DFT results

According to DFT-r2SCAN, LaPdAg in #62 has a 5d-projected electron count per La site in the occupied bands of 2.1, a DOS-weighted average of E − EF over occupied La 5d states of -2.34 eV, a 4f-projected electron count per La site in the occupied bands of 0.2, a DOS-weighted average of E − EF over occupied La 4f states of -2.38 eV, a 4d-projected electron count per Pd site in the occupied bands of 9.3 and a DOS-weighted average of E − EF over occupied Pd 4d states of -3.17 eV. According to DD-RSH-CAM, a Bi interstitial in Bi10Mo3O24 in #5 (remark: further charges may be stable) has a transition level ε(5+/3+) measured from the VBM of 0.88 eV, a transition level ε(5+/3+) measured down from the CBM of 3.70 eV, a transition level ε(3+/+) measured from the VBM of 2.85 eV, a transition level ε(3+/+) measured down from the CBM of 1.73 eV, a transition level ε(+/-) measured from the VBM of 3.17 eV and a transition level ε(+/-) measured down from the CBM of 1.41 eV. At the DFT-r2SCAN level, Zn4BeS5 in I-4m2 shows an rms vibrational amplitude of zinc along a single axis at T = 0 K of 0.046 Å, an rms vibrational amplitude of beryllium along a single axis at T = 0 K of 0.070 Å and an rms vibrational amplitude of sulfur along a single axis at T = 0 K of 0.048 Å. At the DFT-r2SCAN level, Na4MoO5 in I4 shows an energy above the convex hull of 6 meV per atom, a cohesive energy of 4.47 eV/atom and a mass density of 3.59 g/cm^3.